Simulation summary

Formula  Symmetry  Method  Result
Rb3Na2InF9  P-3m1  r2SCAN meta-GGA  conventional cell volume 246.3 Å³; number of atoms in the cell 15; volume per atom 16.42 Å³
potassium peroxide  P-62m  PBEsol+D3  volume of the unit cell 207.0 Å³; number of atoms in the cell 12
fcc iridium  -  DFT (PBEsol)  unit-cell volume (4 atoms) 56.32 Å³
Cs2SrF4  I4/mmm  BLYP  unit cell volume (14 atoms) 362.0 Å³